## interstitial Br at the GaP/Si(001) interface, 1.69×10¹⁴ per cm²
HSE06 results
energy of the interstitial configuration in the interior of silicon, measured from the primary interface site: 0.30 eV
interfacial interstitial energy relative to the main interface site: 0.00 eV
energy of the interstitial configuration in the interior of the GaP layer, measured from the primary interface site: 0.47 eV

## arsenic replacing silicon at the interface between Er3Si5(11-21) and Si(001), 1.69×10¹⁴ per cm²
r²SCAN results
remark: a lone dopant may differ; an idealized interface; this method failed its lab check
relative energy when substituting for Si in the bulk-like region of Si (main interface site = 0): 1.34 eV
E(Si site, 7th Si atomic layer) − E(main interface site): 1.24 eV
energy at the substitutional site in the third Si atomic layer relative to the main interface site: 0.92 eV
energy on the substitutional site in the first atomic layer of Si relative to the main interface site: 0.29 eV
E(Si site, 1st atomic layer of Er3Si5) − E(main interface site): 0.00 eV
energy difference (Si site in the 3rd atomic plane of Er3Si5 minus main interface site): 0.04 eV

## carbon replacing silicon at the interface between Er3Si5(11-21) and Si(001), 1.69×10¹⁴ per cm²
HSE06 results
remark: another sort of site lies lower; a nearly equal site gives another shift; an idealized interface; the same calculation in r2SCAN failed its lab check
relative energy when substituting for Si in the bulk-like region of Si (main interface site = 0): 0.47 eV
energy at the substitutional site in the third Si atomic layer relative to the main interface site: 0.03 eV
E(Si site, 1st atomic layer of Er3Si5) − E(main interface site): 0.00 eV
interfacial interstitial energy relative to the main interface site: -0.69 eV
energy change on moving the impurity from the main interface site to the Si site in the bulk of Er3Si5: 0.90 eV

## interstitial copper atom at the interface of In0.5Al0.5As grown on (001)-oriented InP, 1.43×10¹⁴ per cm²
r²SCAN results
energy of the interstitial configuration in the interior of the InP layer, measured from the primary interface site: 0.01 eV
interfacial interstitial energy relative to the main interface site: 0.00 eV
energy of the interstitial configuration in the interior of the In0.5Al0.5As layer, measured from the primary interface site: 0.03 eV